Calculated properties

Q: What does DFT (r2SCAN) give for Mg3Pt3Zn2 (space group Immm, no. 71)?
A: The cell volume V is 243.2 Å³ and the number of formula units Z is 2.

Q: What does DFT (r2SCAN) give for Rb3Y3NpO8 (space group R-3m, no. 166)?
A: The unit cell volume (hexagonal axes, Z = 3) is 830.2 Å³.